Computed values

With HSEsol, we obtain for SrMgZnN2 (P3m1) a calculated band gap of 2.22 eV.
With r²SCAN, we obtain for MgBeO2 (I-42d) a magnetic moment of 0.00 μB/atom.
With r²SCAN, we obtain for NiCu (I41/amd) (remark: doubtful: it includes the strain energy of another functional's geometry) a formation energy of 0.07 eV/atom.
Calculations on RbBiS2 (R-3m) with PET-OMAD-S (machine-learned potential) yield a formation energy of -0.82 eV/atom.
Calculations on YOH (P4/nmm) with MACE-MPA-0 (machine-learned potential) yield a formation energy of -2.39 eV/atom.
Calculations on TlVO3 (Pnma) with r²SCAN yield a density of 5.48 g/cm³, an energy above competing phases of 13 meV/atom and a cohesive energy of 5.15 eV/atom. Measurements on TlVO3 (Pbcm) find a density of 6.09 g/cm³ (290 K).
Calculations on LaNiZn (P-62m) with r²SCAN yield a volume of 19.7 Å³/atom.
With PBEsol, we obtain for In4As3Sb (I-42m) a lattice constant a of 6.201 Å, a lattice constant c of 12.38 Å, a density of 5.620 g/cm³ and a mean distance to the nearest neighbour of 2.661 Å.